Simulation summary

With r2SCAN+rVV10, we obtain for CsMgFeS3 (Ama2) a net magnetic moment of 0.00 μB per formula unit. With r²SCAN, we obtain for CsK4Br5 (I4/mmm) a net moment per formula unit of 0.00 μB. Calculations on Ti2Si5 (P-1) with r²SCAN yield a total magnetic moment of 0.00 μB/formula unit. With r²SCAN, we obtain for trirutile-type NiTa2O6 (remark: other calculations of this phase find no net moment) a total magnetic moment of 2.00 μB/formula unit. With r²SCAN, we obtain for Ce2S5 (P4_2/nmc) a total magnetization per formula unit of 0.00 Bohr magnetons. Calculations on 1144-type CsSrFe4As4 with r²SCAN yield a total spin moment of 0.00 μB/formula unit. With r2SCAN+rVV10, we obtain for Zr5As2Te4 (R-3m) a total spin moment of 0.00 μB/formula unit. With GGA-PBE, we obtain for Ti2Cu (I4/mmm) a total magnetization per formula unit of 0.00 Bohr magnetons.